r²SCAN run on SbTeBr (Pnma) finished: electronic contribution to the dielectric constant = 9.44
GGA-PBEsol run on Na₄IF₃ (Pm3̄m, cubic) finished: average ε_∞ = 2.270, static refractive index n(0) averaged over directions = 1.507, birefringence (n_e − n_o) = 0.000
r²SCAN run on TlPtSe (P213) finished: ΔH_f = -0.27 eV/atom
r²SCAN run on ordered PbS₀.₅Se₀.₅ (P3m1, trigonal) finished: average electron effective mass = 0.21 m_0
GGA-PBE run on Li2Al (Cmcm) finished: magnetization M = 0.00 μB/atom
r2SCAN+rVV10 run on PbGe2Se2S (Ama2) finished: calculated bandgap energy = 0.54 eV
r2SCAN+U run on NiPd₂Cl₆ (C2/m, monoclinic) finished: ΔH_f = -0.73 eV/atom
EAM (force field) run on TiTaCo₆ (P6̄m2, hexagonal) finished: wavenumber of the lowest-lying optical phonon at the Brillouin zone centre (negative if imaginary) = 97.67 cm^-1
r2SCAN+rVV10 run on ArCaCl₂ (R3̄m, rhombohedral) finished: ΔH_f = -2.10 eV/atom
r²SCAN run on TiVSb (P6₃/mmc, hexagonal) finished: magnetization M = 0.51 μB/atom
r²SCAN run on Ga2GeSe (P-4m2) finished: magnetization M = 0.00 μB/atom
r²SCAN run on LiTa₃N₄ (Pnnm, orthorhombic) finished: atomic volume = 10.1 Å³ per atom
r²SCAN run on CsLaIrH₅ (P4/nmm, tetragonal) finished: ρ = 5.82 g/cc, cohesive energy = 3.50 eV/atom
r²SCAN run on CoCu2Pd3In6 (P2/m) finished: calculated bandgap energy = 0.00 eV
r²SCAN run on SrIrGe₃ (I4mm, tetragonal) finished: ρ = 8.16 g/cc, energy relative to competing phases = -44 meV per atom, cohesive energy = 4.69 eV/atom, electronic DOS g(E_F) = 0.32 per eV per atom
LDA (VWN) run on WC-type niobium nitride, +1% biaxial strain in the (11-20) plane finished: near-Fermi-level density of states (DOS, window half-width ≈ 0.2 eV) = 0.116 states/eV per atom
PET-OMat-S (machine-learned potential) run on ZnIn₂ (Fm3̄m, cubic) finished: wavenumber of the lowest-lying optical phonon at the Brillouin zone centre (negative if imaginary) = 93.86 cm^-1
PET-MAD-S 1.6+D3(BJ) (machine-learned potential) run on magnesite (magnesium carbonate) (R3̄c, rhombohedral), -1% biaxial strain in the (0001) plane finished: strain energy E_s = 1.785 meV per atom, average in-plane normal stress (+ tensile, − compressive) = -3.142 GPa
GGA-PBEsol run on YAgSb₂ (P4/nmm, tetragonal) (remark: without LO-TO splitting) finished: highest optical phonon frequency at Γ = 169 cm^-1
r²SCAN run on RhZn (Pm3̄m, cubic) finished: phonon-limited resistivity at 300 K along the most conductive direction (r2SCAN) = 4.70 μΩ cm, resistivity anisotropy ρ_max/ρ_min (r2SCAN) = 1, electron-phonon resistivity at 77 K in the Ziman approximation = 0.84 μΩ cm, r2SCAN relative temperature coefficient of the electron-phonon resistivity, d(ln ρ)/dT, at 300 K = 0.35 % per K, Drude mean free time of electrons at 300 K from the r2SCAN functional = 19.6 fs, Drude plasma frequency calculated with r2SCAN = 7.30 eV
PET-OMat-S (machine-learned potential) run on ZrTaC₂ (P4/mmm, tetragonal) finished: G_VRH = 186.8 GPa, aggregate Young's modulus Y (VRH) = 454.1 GPa, elastic stiffness c11 = 498.0 GPa, elastic stiffness c12 = 180.0 GPa, elastic stiffness c13 = 114.7 GPa, elastic stiffness c33 = 581.6 GPa
G0W0@r2SCAN run on NaMnF₄ (C2/m, monoclinic), start: r²SCAN finished: E_g (G0W0/r2SCAN) = 5.30 eV, spin-conserving E_g^dir (G0W0/r²SCAN) = 5.31 eV, spin splitting of the conduction band edge (r2SCAN+G0W0) = 1.53 eV, spin splitting ΔE_VBM (G₀W₀/r²SCAN) = 2.65 eV
r2SCAN+rVV10 run on calcium tantalum oxynitride (CaTaO₂N) (P2₁2₁2₁, orthorhombic) (remark: without LO-TO splitting) finished: highest optical phonon frequency at Γ = 975 cm^-1
GGA-PBEsol run on SrIr2 (Fd-3m), -3% biaxial strain in the (001) plane finished: ρ = 14.40 g/cc, mean nearest-neighbour distance = 2.777 angstrom, d_min(Ir–first shell) = 2.620 angstrom, distance from iridium to the furthest atom in its first coordination sphere = 2.713 angstrom, strain component in the direction normal to (001) = 3.806 %